Simulation summary

r2SCAN gives PbFCl-type PrOCl an electron density of states mass of 0.53 m_e, an effective density of conduction states at 300 K of 9.6e+18 per cm³, a distance to the next conduction band of 0.44 eV, a hole mass of 2.7 m_e, a hole density of states mass of 14 m_e and an effective density of valence states at 300 K of 1.3e+21 per cm³. r2SCAN predicts that SrCu<sub>2</sub>CdF<sub>8</sub> (No. 82) has an electron density of states mass of 9.5 m_e, an effective density of conduction states at 300 K of 7.4e+20 per cm³, a distance to the next conduction band of its spin of 2.83 eV, a distance to the conduction bottom of the other spin of 0.17 eV, a hole mass of 34 m_e and a hole density of states mass of 20 m_e.